| formula | symmetry | method | result |
|---|---|---|---|
| NaCa2PaSe4 | P2/m | r²SCAN+rVV10 | volume of the unit cell (Z = 1) 205.3 Å³ |
| LaInGa | P63/mmc | r2SCAN | unit-cell volume (6 atoms) 161.0 Å³; volume per atom 26.83 Å³ |
| VSiC2 | R3m | PBEsol | conventional cell volume (hexagonal axes) 129.9 Å³; number of formula units Z 3 |
| C12H12ClN3O5 | P-1 | r²SCAN+rVV10 | unit cell volume (66 atoms) 643.5 Å³ |
| LuTaO4 | I-4m2 | r2SCAN | unit cell volume (Z = 2) 170.6 Å³; volume per atom 14.22 Å³ |
| TaNbMo2P4 | Pmm2 | MACE-MPA-0 (machine-learned potential) | cell volume 118.1 Å³; number of formula units Z 1; volume per atom 14.76 Å³ |
| Pb4Hg2Se5Te | P-3m1 | PBEsol | unit-cell volume 325.8 Å³; number of formula units Z 1 |
| Pb4SnS3Se2 | I4mm | r2SCAN | unit cell volume 551.1 Å³; number of formula units Z 2; volume per atom 27.56 Å³ |
| Ga3AsSb2 | Imm2 | revPBE+D3(BJ) | cell volume V 316.4 Å³; number of atoms in the cell 12 |
| Zr2SnC MAX phase | - | revPBE+D3 | unit cell volume (8 atoms) 139.0 Å³ |
| YBrF2 | R-3m | r²SCAN+rVV10 | volume of the conventional unit cell (hexagonal axes) 418.3 Å³; number of atoms in the cell 24 |
| Sc2GaAl | Fm-3m | PBEsol | volume of the unit cell 294.9 Å³; number of formula units Z 4; volume per atom 18.43 Å³ |